Sc4TiTe3 (#221) / WC (remark: doubtful; another spin order may be lower) / total magnetic moment per formula unit 1.51 μB
YMnNi4 (#216) / r²SCAN+SOC / total magnetic moment per formula unit 5.59 μB